Calculated properties

| Formula | Symmetry | Functional | Result |
|---|---|---|---|
| Pd3IrTe8 | C2/m | r2SCAN+rVV10 | N_4d(E_F) of Pd in states/(eV·Pd atom) 0.22; N_5d(E_F) of Ir in states/(eV·Ir atom) 0.21; N_5s(E_F) of Te in states/(eV·Te atom) 0.022; N_5p(E_F) of Te in states/(eV·Te atom) 0.31 |
| Ca2PdAg | Fm-3m | DFT-r2SCAN | N_3d(E_F) of Ca in states/(eV·Ca atom) 0.49; N_4d(E_F) of Pd in states/(eV·Pd atom) 0.087; N_4d(E_F) of Ag in states/(eV·Ag atom) 0.019 |
| Sr2Pt5B4 | C2/m | DFT-r2SCAN | N_4d(E_F) of Sr in states/(eV·Sr atom) 0.17; N_5d(E_F) of Pt in states/(eV·Pt atom) 0.19; N_2p(E_F) of B in states/(eV·B atom) 0.19 |
| NiAuO2 | P63/mmc | r2SCAN+U | N_3d(E_F) of Ni in states/(eV·Ni atom) 0.36; N_5d(E_F) of Au in states/(eV·Au atom) 0.57; N_2p(E_F) of O in states/(eV·O atom) 0.47 |
| Pt3Ge | C2/m | DFT-r2SCAN | N_5d(E_F) of Pt in states/(eV·Pt atom) 0.19; N_4s(E_F) of Ge in states/(eV·Ge atom) 0.036; N_4p(E_F) of Ge in states/(eV·Ge atom) 0.055 |
| Y3HfAs4 | Cmmm | DFT-r2SCAN | N_4d(E_F) of Y in states/(eV·Y atom) 0.26; N_5d(E_F) of Hf in states/(eV·Hf atom) 0.52; N_4s(E_F) of As in states/(eV·As atom) 0.003; N_4p(E_F) of As in states/(eV·As atom) 0.075 |
| NiAgAu2 | P4/mmm | DFT-r2SCAN | N_3d(E_F) of Ni in states/(eV·Ni atom) 0.65; N_4d(E_F) of Ag in states/(eV·Ag atom) 0.021; N_5d(E_F) of Au in states/(eV·Au atom) 0.063 |
| La2RuIrP2O2 | P-4m2 | DFT-r2SCAN | N_5d(E_F) of La in states/(eV·La atom) 0.095; N_4f(E_F) of La in states/(eV·La atom) 0.030; N_4d(E_F) of Ru in states/(eV·Ru atom) 0.26; N_5d(E_F) of Ir in states/(eV·Ir atom) 0.17; N_3p(E_F) of P in states/(eV·P atom) 0.16; N_2p(E_F) of O in states/(eV·O atom) 0.019 |